First-principles data

Compound; Space group; Method; Result
rhombohedral CsAuF₆ (cesium hexafluoroaurate); R3̄; r2SCAN; "rms displacement along one axis at 0 K (Cs) 0.052 Å; rms displacement along one axis at 0 K (Au) 0.041 Å; rms displacement along one axis at 0 K (F) 0.078 Å"
monoclinic RuSi (ruthenium monosilicide); C2/m; r2SCAN; "rms displacement along one axis at 0 K (Ru) 0.032 Å; rms displacement along one axis at 0 K (Si) 0.047 Å"
monoclinic ordered Ba₀.₅Ca₀.₅HPO₄; P2₁/c; r2SCAN; "rms displacement along one axis at 0 K (Ba) 0.039 Å; rms displacement along one axis at 0 K (Ca) 0.050 Å; rms displacement along one axis at 0 K (H) 0.122 Å; rms displacement along one axis at 0 K (P) 0.043 Å; rms displacement along one axis at 0 K (O) 0.063 Å"
orthorhombic ZrNiGe; Pnma; r2SCAN; "rms displacement along one axis at 0 K (Zr) 0.035 Å; rms displacement along one axis at 0 K (Ni) 0.042 Å; rms displacement along one axis at 0 K (Ge) 0.037 Å"
tetragonal Cu₂FeSnS₄ (copper iron tin sulfide); P4̄2m; r2SCAN; "rms displacement along one axis at 0 K (Cu) 0.053 Å; rms displacement along one axis at 0 K (Fe) 0.048 Å; rms displacement along one axis at 0 K (Sn) 0.039 Å; rms displacement along one axis at 0 K (S) 0.051 Å"
monoclinic ordered Mg₀.₇₅Zn₀.₂₅V₂O₄; C2; r2SCAN+U; "rms displacement along one axis at 0 K (Mg) 0.048 Å; rms displacement along one axis at 0 K (Zn) 0.040 Å; rms displacement along one axis at 0 K (V) 0.038 Å; rms displacement along one axis at 0 K (O) 0.052 Å"
spinel sodium molybdate; -; r2SCAN; "rms displacement along one axis at 0 K (Na) 0.064 Å; rms displacement along one axis at 0 K (Mo) 0.036 Å; rms displacement along one axis at 0 K (O) 0.062 Å"
Bi2PdO4; P4/ncc; r2SCAN; "rms displacement along one axis at 0 K (Bi) 0.033 Å; rms displacement along one axis at 0 K (Pd) 0.034 Å; rms displacement along one axis at 0 K (O) 0.058 Å"
trigonal LaHfSbO₆; P3̄1c; r2SCAN; "rms displacement along one axis at 0 K (La) 0.035 Å; rms displacement along one axis at 0 K (Hf) 0.030 Å; rms displacement along one axis at 0 K (Sb) 0.030 Å; rms displacement along one axis at 0 K (O) 0.056 Å"
LuVO₃ perovskite; -; r2SCAN+U; "rms displacement along one axis at 0 K (Lu) 0.030 Å; rms displacement along one axis at 0 K (V) 0.036 Å; rms displacement along one axis at 0 K (O) 0.053 Å"
trigonal SrZn₂As₂; P3̄m1; r2SCAN; "rms displacement along one axis at 0 K (Sr) 0.043 Å; rms displacement along one axis at 0 K (Zn) 0.049 Å; rms displacement along one axis at 0 K (As) 0.041 Å"
orthorhombic Cs₂VF₆; Immm; r2SCAN+U; "rms displacement along one axis at 0 K (Cs) 0.051 Å; rms displacement along one axis at 0 K (V) 0.049 Å; rms displacement along one axis at 0 K (F) 0.077 Å"